DFT results

## orthorhombic lithium vanadium oxide (LiV3O6) (space group #58)
DFT (r2SCAN) results
unit-cell volume (Z = 2): 184.8 Å³

## orthorhombic palladium platinum sulfide (PdPt3S4) (space group #65)
r2SCAN+rVV10 results
unit-cell volume (16 atoms): 295.8 Å³
volume per atom: 18.49 Å³

## monoclinic lutetium oxide (Lu3O4) (space group #14)
DFT (r2SCAN) results
unit-cell volume (Z = 8): 846.2 Å³

## MnZn4S5 (space group P3m1)
MACE-MPA-0+D3(BJ) (machine-learned potential) results
unit-cell volume (Z = 2): 395.1 Å³

## monazite neodymium phosphate
AM05 results
unit-cell volume: 293.3 Å³
number of atoms in the cell: 24
volume per atom: 12.22 Å³

## Sn5TeSe5 (space group C2/m)
r2SCAN+rVV10 results
unit-cell volume: 618.6 Å³
number of atoms in the cell: 22

## Sr2FePtO6 (space group R-3)
SevenNet-0 (machine-learned potential) results
unit-cell volume (hexagonal axes): 376.9 Å³
number of atoms in the cell: 30

## tetragonal zirconium copper germanide (ZrCuGe) (space group #129)
DFT-PBEsol results
unit-cell volume: 95.46 Å³
number of atoms in the cell: 6

## La5ScO9 (space group P3m1)
SevenNet-l3i5 (machine-learned potential) results
unit-cell volume: 236.4 Å³
number of atoms in the cell: 15

## orthorhombic iridium silicide (IrSi2) (space group #64)
hybrid DFT (HSE06) results
unit-cell volume (24 atoms): 349.0 Å³

## monoclinic O6Si2Sn (space group #15)
DFT (r2SCAN) results
unit-cell volume: 436.7 Å³
number of formula units Z: 4

## NiPdSi (space group P-62m)
OFR2 results
unit-cell volume: 112.6 Å³
number of formula units Z: 3
volume per atom: 12.51 Å³